First-principles data

At the DFT (PBEsol) level, TaSi$_{2}$ (Fm-3m) shows a cell volume of 216.5 Å³ and a number of atoms in the cell of 12.
According to DFT (r2SCAN), monoclinic K2OsI6 (#14) has a unit cell volume of 713.3 Å³ and a number of atoms in the cell of 18.
At the DFT (r2SCAN) level, SrZnSi (P-6m2) shows a conventional cell volume (Z = 1) of 71.82 Å³.
According to DFT (PBEsol), NbMoN$_{2}$ (P-3m1) has a cell volume V (4 atoms) of 40.73 Å³ and a volume per atom of 10.18 Å³.
At the rVV10 level, Sn$_{3}$Si$_{3}$C$_{4}$Ge$_{2}$ (P3m1) shows a unit cell volume of 210.7 Å³ and a number of atoms in the cell of 12.
At the DFT (PBEsol) level, Cs$_{2}$LiFeCl$_{6}$ (Fm-3m) (remark: not the ground state) shows a volume of the conventional unit cell of 1000 Å³, a number of atoms in the cell of 40 and a volume per atom of 25.01 Å³.
According to DFT (r2SCAN), BaTi2SnO6 (P4/mmm) has a conventional cell volume of 124.1 Å³ and a number of formula units Z of 1.
At the SOGGA11 level, ordered Ge$_{0.5}$Si$_{0.5}$C (R3m) shows a unit cell volume (hexagonal axes) of 137.7 Å³ and a number of atoms in the cell of 12.
According to GFN1-xTB (tight binding), Ti$_{4}$VC$_{2}$N$_{3}$ (R3m) has a conventional cell volume (hexagonal axes, Z = 3) of 269.1 Å³ and a volume per atom of 8.969 Å³.
According to DFT (r2SCAN), HfZr5N3 (Cmmm) has a conventional cell volume (Z = 4) of 576.4 Å³.
At the r²SCAN+U level, Ni$_{3}$CoO$_{4}$ (Cmmm) shows a cell volume (Z = 2) of 148.5 Å³.
At the r²SCAN+rVV10 level, Na$_{2}$SrO$_{2}$ (P-3m1) shows a unit cell volume (5 atoms) of 74.35 Å³.
According to DFT (r2SCAN), CdGePAs (Cc) has a unit cell volume (16 atoms) of 380.8 Å³.
At the DFT (PBEsol) level, La$_{2}$YBiTe$_{2}$ (C2) shows a conventional cell volume of 383.8 Å³, a number of atoms in the cell of 12 and a volume per atom of 31.98 Å³.
According to MACE-MPA-0 (machine-learned potential), MgTi$_{2}$O$_{4}$ (Cmcm) has a unit cell volume of 282.6 Å³ and a number of atoms in the cell of 28.
At the DFT (PBEsol) level, zinc-blende Si$_{0.5}$Ge$_{0.5}$ shows a unit cell volume of 170.1 Å³ and a number of atoms in the cell of 8.
According to DFT (PBEsol), TiCo$_{2}$ZnGe$_{2}$ (P-3m1) has a cell volume (6 atoms) of 78.32 Å³.
At the PBE+D3 level, Ca2Ge (Pnma) shows a volume of the conventional unit cell of 321.1 Å³ and a number of formula units Z of 4.
At the DFT (PBE) level, BaAl$_{2}$ (Fd-3m) shows a unit-cell volume of 622.1 Å³ and a number of formula units Z of 8.
At the revPBE+D3 level, YbB$_{6}$ (Pm-3m) shows a conventional cell volume of 68.11 Å³, a number of formula units Z of 1 and a volume per atom of 9.730 Å³.
According to DFT (PBEsol), BaSr$_{2}$W$_{2}$O$_{9}$ (R3m) has a cell volume (hexagonal axes, Z = 3) of 550.4 Å³ and a volume per atom of 13.11 Å³.
At the r²SCAN+U level, Ca15Cu16ZnO32 (C2/m) shows a conventional cell volume of 1489 Å³ and a number of formula units Z of 2.
According to optB88-vdW, Al$_{2}$B$_{2}$N$_{3}$P (P-6m2) has a cell volume of 123.3 Å³ and a number of atoms in the cell of 8.
At the MACE-MPA-0 (machine-learned potential) level, FeNi$_{2}$ (Fmmm) shows a unit cell volume (Z = 4) of 135.5 Å³.
According to DFT (r2SCAN), SiO$_{2}$ (Fd-3m) has a unit cell volume of 405.4 Å³ and a number of atoms in the cell of 24.
According to r²SCAN+D3(BJ), SeO$_{4}$ (C2/c) (remark: not the ground state) has a unit cell volume of 292.5 Å³ and a number of formula units Z of 4.
According to DFT (LDA), AgCu$_{2}$Sn$_{4}$ (R-3m) has a cell volume V (hexagonal axes, Z = 3) of 429.5 Å³ and a volume per atom of 20.45 Å³.
At the r²SCAN+U level, Na3CuFe2O6 (R-3m) shows a volume of the conventional unit cell (hexagonal axes) of 379.1 Å³ and a number of atoms in the cell of 36.
At the DFT (r2SCAN) level, Hg$_{4}$TaCl$_{6}$ (P-31m) shows a cell volume V (Z = 1) of 287.0 Å³ and a volume per atom of 26.09 Å³.
According to DFT (PBEsol), PdNi (R-3m) has a volume of the unit cell (hexagonal axes, Z = 3) of 76.32 Å³.
According to DFT (LDA), CsCl-type CsH (Pm-3m) has a volume of the conventional unit cell (2 atoms) of 48.09 Å³ and a volume per atom of 24.05 Å³.
At the MACE-MPA-0 (machine-learned potential) level, Mg$_{2}$Co$_{4}$As$_{3}$P (Amm2) shows a unit cell volume of 293.1 Å³, a number of formula units Z of 2 and a volume per atom of 14.65 Å³.